Computed values

non-crystalline S29.1Ge28Te17.9Si17Sb8; r2SCAN+D3 (remark: a learned potential made the glass); formation energy per atom -0.157 eV/atom
non-crystalline SiO2–Al2O3 (73.4 mol% SiO2, 26.6 mol% Al2O3); DFT-r2SCAN (remark: a learned potential made the glass); formation energy per atom -2.970 eV/atom
non-crystalline Si0.66Y0.34O1.38N0.3; DFT-r2SCAN (remark: a learned potential made the glass); formation energy per atom -2.840 eV/atom
non-crystalline SiO2–Al2O3–Y2O3 (62.1 mol% SiO2, 20.7 mol% Al2O3, 17.2 mol% Y2O3); DFT-r2SCAN (remark: a learned potential made the glass); formation energy per atom -3.192 eV/atom
non-crystalline Se47As31Si14Ge8; r2SCAN+D3 (remark: a learned potential made the glass); formation energy per atom -0.143 eV/atom
amorphous Si65Al30Sr5 oxide; DFT-r2SCAN (remark: a learned potential made the glass); formation energy per atom -2.992 eV/atom
non-crystalline Te84Si16; r2SCAN+D3 (remark: a learned potential made the glass); formation energy per atom 0.064 eV/atom
non-crystalline La2O3–SiO2–Al2O3–Ta2O5 (27.6 mol% La2O3, 50.7 mol% SiO2, 14.2 mol% Al2O3, 7.5 mol% Ta2O5); DFT-r2SCAN (remark: a learned potential made the glass); formation energy per atom -3.292 eV/atom